First-principles data

Crystal & Symmetry & Method & Result \\
\hline
LaRuBN & #129 & r²SCAN & resistivity times mean free path along worst axis 80.2 ×10⁻¹⁶ Ω m² \\
MgTi4Pt5 & #123 & r²SCAN & resistivity times mean free path along worst axis 15.6 ×10⁻¹⁶ Ω m² \\
NbMoTe4 & #6 & r2SCAN+rVV10 & resistivity times mean free path along worst axis 401 ×10⁻¹⁶ Ω m² \\
Sc2PtCu2AuAl2 & P-4m2 & r²SCAN & resistivity times mean free path along worst axis 12.9 ×10⁻¹⁶ Ω m² \\
Nb2NiRh & #123 & r²SCAN & resistivity times mean free path along worst axis 7.12 ×10⁻¹⁶ Ω m² \\
CaPdCuAl & #160 & r²SCAN & resistivity times mean free path along worst axis 22.1 ×10⁻¹⁶ Ω m² \\
Zr2PtGe2 & #127 & r²SCAN & resistivity times mean free path along worst axis 27.5 ×10⁻¹⁶ Ω m² \\
FeNi3 & #12 & r²SCAN & resistivity times mean free path along worst axis 9.54 ×10⁻¹⁶ Ω m²; spin polarisation of current 55 % \\
CoNi4Ru & C2/m & r²SCAN & resistivity times mean free path along worst axis 14.4 ×10⁻¹⁶ Ω m²; spin polarisation of current 34 % \\
Y6NiPd & #26 & r²SCAN & resistivity times mean free path along worst axis 55.6 ×10⁻¹⁶ Ω m²; spin polarisation of current -7 % \\
Sr2AgAl4Si3 & P-4m2 & r²SCAN & resistivity times mean free path along worst axis 118 ×10⁻¹⁶ Ω m² \\
La6SbSe2S3 & #12 & r2SCAN+rVV10 & resistivity times mean free path along worst axis 34.6 ×10⁻¹⁶ Ω m² \\
Ba2AgGa & #11 & r²SCAN & resistivity times mean free path along worst axis 190 ×10⁻¹⁶ Ω m² \\
Mo5N6 & #193 & r²SCAN & resistivity times mean free path along worst axis 78.0 ×10⁻¹⁶ Ω m² \\
GaAl2Ge & #160 & r²SCAN & resistivity times mean free path along worst axis 14.6 ×10⁻¹⁶ Ω m² \\
Na3CuAs3 & C2/m & r²SCAN & resistivity times mean free path along worst axis 63.1 ×10⁻¹⁶ Ω m² \\